Computed values

When Sr5SnGe2 (No. 140) is calculated with r2SCAN, the formation enthalpy is -0.73 eV atom⁻¹.

When WNi9Ge2 (No. 123) is calculated with r2SCAN, the reflectance at a wavelength of 450 nm is 57 %, the reflectance at a wavelength of 550 nm is 59 %, the reflectance at a wavelength of 633 nm is 65 % and the reflectance at a wavelength of 650 nm is 66 %.

We ran r2SCAN on Hf2NbPd (P4/mmm) and found that its mean Bader charge on hafnium atoms is 1.01 e, its mean Bader charge on niobium atoms is -0.54 e and its mean Bader charge on palladium atoms is -1.48 e.

When ScNbRuFe (No. 216) is calculated with MACE-MPA-0 (machine-learned potential), the atomic volume is 15.7 Å3/atom.

We ran r2SCAN+U on CaFeSn2O6 (No. 137) and found that its phonon free energy at 50 K is 63 meV atom⁻¹, its phonon free energy at 100 K is 62 meV atom⁻¹, its phonon free energy at 200 K is 53 meV atom⁻¹, its phonon free energy at 298 K is 36 meV atom⁻¹, its phonon free energy at 600 K is -52 meV atom⁻¹ and its phonon free energy at 1000 K is -225 meV atom⁻¹.

We ran r2SCAN on La4CuAg (No. 123) and found that its absorption cross section per particle volume (C_abs/V) for a small sphere immersed in water, 400 to 700 nm is 21 μm²/μm³ and its absorption cross section per particle volume (C_abs/V) for a small sphere immersed in water, 700 to 1350 nm is 4.9 μm²/μm³.

When HfTaPt4 (No. 12) is calculated with r2SCAN, the reflectance at a wavelength of 450 nm is 47 %, the reflectance at a wavelength of 550 nm is 43 %, the reflectance at a wavelength of 633 nm is 42 % and the reflectance at a wavelength of 650 nm is 42 %.

When La5Rh3 (No. 82) is calculated with r2SCAN, the magnetic moment per atom is 0.00 μB/atom.

We ran r2SCAN on Co migration by the vacancy mechanism in ZrN (Fm-3m) (rock-salt, on Zr's site, paired with a vacancy of Zr) (remark: The lowest form has the vacancy as far from the guest as the definition allows, so they may repel, and be kept together only by the definition) and found that its three-dimensional migration energy is 3.10 eV.

When Sc3Au2Zn (No. 123) is calculated with LDA, the DOS near E_F (about ±0.2 eV) is 0.823 states/eV per atom.

We ran PET-MAD-S 1.6 (machine-learned potential) on TaNb2Si2 (No. 127) and found that its softest optical mode frequency at q = 0 (negative if unstable) is 110.1 cm⁻¹.

When CsCO3 (No. 14) is calculated with r2SCAN, the formation enthalpy is -1.53 eV atom⁻¹.

When In2SbTe2 (No. 164) is calculated with r2SCAN+rVV10, the volumetric mass density is 5.77 g/cm3, the energy relative to the most stable decomposition products is 119 meV atom⁻¹, the cohesion energy is 2.85 eV atom⁻¹ and the density of states at the Fermi energy is 0.25 per eV per atom.

When AlTiNbO6 (P42nm) is calculated with r2SCAN, the ordinary index of refraction n_o (E ⊥ c) is 2.303 and the refractive index for polarisation parallel to the c-axis is 2.471.

We ran r2SCAN on SrGeV2O8 (No. 15) and found that its G-modulus is 39.3 GPa, its elastic modulus (E) is 100 GPa, its Poisson coefficient is 0.27, its volumetric mass density is 3.93 g/cm3, its bulk modulus of elasticity is 66.2 GPa and its universal anisotropy index (5G_V/G_R + K_V/K_R − 6) is 0.97.

When PtZnGa (No. 8) is calculated with r2SCAN, the worst-axis ρ_0λ is 11.9 ×10⁻¹⁶ Ω m².

We ran r2SCAN on Tm3Ir3Ga8 (No. 71) (remark: metallic, and in good metals electrons carry most of the heat) and found that its bulk-to-shear modulus ratio is 1.95, its longitudinal elastic wave velocity (v_l) is 4.16 km/s, its speed of sound (transverse waves) is 2.29 km/s, its mean acoustic wave velocity is 2.56 km/s, its Debye characteristic temperature is 293 K and its κ_min is 0.72 W/mK.

When Ag2CrF8 (No. 2) is calculated with r2SCAN, the average Bader volume per Ag atom is 15.2 Å^3, the average Bader volume per Cr atom is 6.2 Å^3 and the average Bader volume per F atom is 12.9 Å^3.

We ran r2SCAN+rVV10 on Sr4AsP2 (No. 122) and found that its mean Bader charge on strontium atoms is 1.39 e, its mean Bader charge on arsenic atoms is -1.80 e and its mean Bader charge on phosphorus atoms is -1.87 e.

We ran HSE06 on TbCu3Fe4O12 (No. 204) (remark: 4f levels left out) and found that its computed smallest direct gap is 2.07 eV.

When ScRuCoIn (No. 216) is calculated with GAM (remark: without LO-TO splitting), the ω_max(Γ) is 239 cm⁻¹.

When V5Sb4 (No. 87) is calculated with optPBE-vdW (remark: doubtful: it includes the strain energy of another functional's geometry), the formation enthalpy is -0.09 eV atom⁻¹.

We ran r2SCAN shifted to the HSE06 gap on Li2SrPH (No. 63) and found that its computed blueshift of the absorption onset from the bandgap is 0.40 eV, its direct optical absorption onset E_onset at 10 μm⁻¹ is 3.15 eV, its α_dir(589 nm) is 0.00 per μm and its η_max of an ideal 0.5 μm thick solar cell (direct transitions only) is 9.1 %.

When Ni3RhPd (No. 2) is calculated with r2SCAN, the bulk elastic modulus is 212 GPa.